MS2 predicts that TiAu2 in I4/mmm has a spin contribution to the Ti magnetic moment of 0.52 μ_B.

SCAN gives spinel LiTi2O4 a spin contribution to the Ti magnetic moment of 0.22 μ_B.

revTPSS gives Na2Ti2Sb2O in I4/mmm a spin contribution to the Ti magnetic moment of 0.14 μ_B.